1. RhCuAl4 [P3m1]: r2SCAN meta-GGA resistivity times mean free path, ρλ (along c) 9.978 10⁻¹⁶ Ω m²
2. Hf2TiN2 [R-3m]: r2SCAN meta-GGA resistivity times mean free path, ρλ (along c) 18.56 10⁻¹⁶ Ω m²